Simulation summary

Compound	Space group	System	Functional	Result
UCr2Cs2Se6	C2/m	at 600 K	r2SCAN+rVV10	median speed (heat carriers along the best direction) 1.3 km/s; median lifetime (heat carriers along the best direction) 4.6 ps
InLa3S6	P2_12_12	at 300 K	r2SCAN	median speed (heat carriers along the worst direction) 1.4 km/s; median lifetime (heat carriers along the worst direction) 17 ps
CdSb2O6	P-31m	at 300 K	r2SCAN	median speed (heat carriers along the best direction) 2.3 km/s; median lifetime (heat carriers along the best direction) 15 ps
RhGeTe3	R-3	at 600 K	r2SCAN+rVV10	median speed (heat carriers along the best direction) 1.9 km/s; median lifetime (heat carriers along the best direction) 37 ps
MAX-phase InZr2N	-	at 300 K	r2SCAN	median speed (heat carriers along the worst direction) 2.6 km/s; median lifetime (heat carriers along the worst direction) 28 ps
TaSe3 (tantalum triselenide)	P2_1/m	at 300 K	r2SCAN+rVV10	median speed (heat carriers along the best direction) 1.9 km/s; median lifetime (heat carriers along the best direction) 21 ps
ScNaS2	R-3m	at 300 K	r2SCAN	median speed (heat carriers along the worst direction) 1.9 km/s; median lifetime (heat carriers along the worst direction) 5.6 ps
CuAl2AsSe2	I-4m2	at 300 K	r2SCAN	median speed (heat carriers along the best direction) 2.1 km/s; median lifetime (heat carriers along the best direction) 28 ps